{"formula": "tetragonal SrCrNiAs₂", "sg": "I4̄m2, #119", "xc": "r2SCAN", "Sr 4d PDOS at EF (states/eV/Sr atom)": 0.17, "Cr 3d PDOS at EF (states/eV/Cr atom)": 0.29, "Ni 3d PDOS at EF (states/eV/Ni atom)": 0.26, "As 4s PDOS at EF (states/eV/As atom)": 0.020, "As 4p PDOS at EF (states/eV/As atom)": 0.18}
{"formula": "orthorhombic YSc₃Hf", "sg": "Pmma, #51", "xc": "r2SCAN", "resistivity–mean free path product along the worst axis [×10⁻¹⁶ Ω m²]": 90.8}
{"formula": "tetragonal KRh₁₄Te₂", "sg": "P4/mmm, #123", "xc": "r2SCAN+rVV10", "magnetic moment per atom [μ_B/atom]": 0.00}
{"formula": "monoclinic Al₄N₃P", "sg": "Cm, #8", "xc": "LDA", "effective mass of electrons [m0]": 0.28}
{"formula": "tetragonal Cs₂SbBr₅", "sg": "I4mm, #107", "xc": "r2SCAN+rVV10", "me* in the ab plane [m0]": 1.1, "me*[001] [m0]": 0.94}
{"formula": "monoclinic ZnTeO₄", "sg": "C2/c, #15", "case": "at a temperature of 300 K", "xc": "r2SCAN", "third-order anharmonic force in classically sampled thermal configurations as a percent of the harmonic force": 13, "four-phonon share of heat-carrying phonon scattering in per cent": 18, "Wigner coherence term as a percentage of total κL": 5}
{"formula": "trigonal Ba₆NiPt", "sg": "P3̄1c, #163", "xc": "r2SCAN", "electric field gradient Vzz at Ba [×10²¹ V/m²]": -7.33, "Ba NQCC (absolute value) [MHz]": 41.8, "highest pure quadrupole resonance frequency of barium [MHz]": 21.1, "nickel electric field gradient (EFG) asymmetry parameter": 0.00}
{"formula": "monoclinic Mn₂Te₃O₈", "sg": "C2/c, #15", "xc": "r2SCAN", "formation energy per atom [eV/atom]": -1.40}